Simulation summary

r2SCAN gives scheelite-type sodium bismuth tungstate in I-4, No. 82 a field gradient Vzz (Na) of -0.33 ×10²¹ V/m², a field gradient's asymmetry (Na) of 0.00, a quadrupole coupling size (Na) of 0.819 MHz, a highest NQR line (Na) of 0.410 MHz, a field gradient Vzz (Bi) of -2.00 ×10²¹ V/m² and a field gradient's asymmetry (Bi) of 0.00.
r2SCAN gives Sr3Pd3Si in C2/m, No. 12 a field gradient Vzz (Si) of 1.92 ×10²¹ V/m² and a field gradient's asymmetry (Si) of 0.81.